Simulation summary

Compound, Space group, Case, Theory, Remark, Result
CuInTiSe3, Cmcm, -, DFT (r2SCAN), -, ρλ product along the least favorable axis 885 ×10⁻¹⁶ Ω m²
beta-Si3N4, P63/m, C_{Si}-Al_{Si} complex, PBE0, the host may rearrange around Al_Si–C_Si(+1), (+/0) thermodynamic transition level above the valence band edge 0.51 eV